Sn2SSe in P21/m
functional: rev-vdW-DF2
volume of the conventional unit cell: 208.5 Å³
number of atoms in the cell: 8

NiRu3Ga4 in Pmmm
functional: DFT (r2SCAN)
volume of the conventional unit cell: 105.2 Å³
number of atoms in the cell: 8

AlSb in F-43m
functional: PET-OMAD-S (machine-learned potential)
volume of the conventional unit cell: 233.2 Å³
number of formula units Z: 4

GeSi3O8 in P3m1
functional: rigid-ion Morse (force field)
volume of the conventional unit cell: 215.2 Å³
number of formula units Z: 1

Ga3AlN2P2 in P3m1
functional: DFT (PBEsol)
volume of the conventional unit cell: 122.2 Å³
number of atoms in the cell: 8
volume per atom: 15.28 Å³

tin(II) bromide iodide in P4/nmm
functional: DFT (PBE)
volume of the conventional unit cell: 220.0 Å³
number of atoms in the cell: 6

Mn2Pt3Ni3 in Cm
functional: hybrid DFT (HSE06)
remark: not the ground state
volume of the conventional unit cell: 221.9 Å³
number of formula units Z: 2

Ba2Ca3AuBi3 in P6_3/mcm
functional: DFT (PBE)
volume of the conventional unit cell (18 atoms): 635.9 Å³

Ti2CuAl3 in Cmmm
functional: HISS
volume of the conventional unit cell (12 atoms): 179.9 Å³
volume per atom: 14.99 Å³

MgLa2Zn3 in P4/mmm
functional: DFT (r2SCAN)
volume of the conventional unit cell: 139.3 Å³
number of formula units Z: 1
volume per atom: 23.21 Å³

Cs2SnCl4Br2 in I4/mmm
functional: DFT (r2SCAN)
volume of the conventional unit cell: 605.7 Å³
number of formula units Z: 2

Cs2TeI4 in I4/mmm
functional: SevenNet-l3i5 (machine-learned potential)
volume of the conventional unit cell: 777.6 Å³
number of formula units Z: 2

RuRhCo in Pmm2
functional: PET-OMat-S (machine-learned potential)
volume of the conventional unit cell (6 atoms): 77.87 Å³
volume per atom: 12.98 Å³

Co2NiAg in Pmm2
functional: EAM (force field)
volume of the conventional unit cell (4 atoms): 51.34 Å³

Al2AsP in R-3m
functional: DFT (PBE)
volume of the conventional unit cell (hexagonal axes): 209.6 Å³
number of formula units Z: 3
volume per atom: 17.47 Å³

Sc2ZnIn in P4/mmm
functional: DFT (r2SCAN)
volume of the conventional unit cell (4 atoms): 81.30 Å³

Be3ZnSe4 in P-43m
functional: r²SCAN+D3(BJ)
volume of the conventional unit cell (Z = 1): 145.8 Å³

Ga6BSi2 in P-62m
functional: DFT (r2SCAN)
volume of the conventional unit cell: 142.7 Å³
number of formula units Z: 1
volume per atom: 15.86 Å³

TiTaTe4 in P-3m1
functional: r²SCAN+rVV10
volume of the conventional unit cell: 164.0 Å³
number of atoms in the cell: 6

AgAl6 in C2/m
functional: DFT (PBEsol)
volume of the conventional unit cell: 227.0 Å³
number of formula units Z: 2

MgVSiO5 in P1
functional: r²SCAN+U
volume of the conventional unit cell: 164.8 Å³
number of atoms in the cell: 16

LiScBr4 in P2
functional: r²SCAN+rVV10
volume of the conventional unit cell: 316.8 Å³
number of formula units Z: 2

Ge5S6 in F-43m
functional: DFT (r2SCAN)
volume of the conventional unit cell (44 atoms): 1196 Å³

lanthanum copper oxyselenide in P4/nmm
functional: DFT (r2SCAN)
volume of the conventional unit cell: 145.1 Å³
number of atoms in the cell: 8

KLaCrO4 in I4mm
functional: CHGNet 0.3.0 (machine-learned potential)
volume of the conventional unit cell (14 atoms): 194.0 Å³

CaMgPH in P6_3mc
functional: DFT (PBEsol)
volume of the conventional unit cell: 145.7 Å³
number of formula units Z: 2
volume per atom: 18.21 Å³

TiRh2Cu in Fm-3m
functional: r²SCAN+rVV10
volume of the conventional unit cell: 214.7 Å³
number of formula units Z: 4

ThBi in P6_3/mmc
functional: SOGGA11
volume of the conventional unit cell: 135.2 Å³
number of formula units Z: 2

LuGa2AlO6 in R3
functional: SevenNet-l3i5 (machine-learned potential)
volume of the conventional unit cell (hexagonal axes, Z = 3): 318.4 Å³

Ca6SiGeO2 in Imm2
functional: MACE-MPA-0 (machine-learned potential)
volume of the conventional unit cell (20 atoms): 432.7 Å³
volume per atom: 21.64 Å³

Nb6C5P in P-31m
functional: DFT (PBEsol)
volume of the conventional unit cell (Z = 1): 140.8 Å³

SrY2ZnO5 in P2_1/m
functional: DFT (r2SCAN)
volume of the conventional unit cell (Z = 2): 265.7 Å³